Computed values

When CsAc(SO4)2 (space group P21/m) is calculated with r2SCAN meta-GGA, the formation energy relative to the convex hull is 0.0 meV/atom, the cohesive energy is 5.05 eV atom⁻¹, the density ρ is 4.62 g/cc and the formation energy per atom including spin-orbit coupling is -2.310 eV atom⁻¹. We ran r²SCAN+rVV10 with HSE06 band edges on Ca_Ba in trigonal Ba₂CaTe₃ (space group P-3m1, No. 164) (in the growth environment that most promotes this defect) and found that its formation energy at the VBM for charge state +2 is 0.50 eV, its formation energy at the VBM for charge state +1 is 0.31 eV and its formation energy at the VBM for charge state 0 is 0.12 eV. We ran HISS on the (110) face of tetragonal Au₃Hf₂ (space group I4/mmm, No. 139) (7.3 Å slab) and found that its electron work function is 4.52 eV. We ran r2SCAN meta-GGA on tetragonal AlPt₂Zn (space group P4/mmm, No. 123) and found that its small-sphere absorption in water over the 400–700 nm range is 19 μm²/μm³ and its small-sphere absorption in water over the 700–1350 nm range is 6.1 μm²/μm³.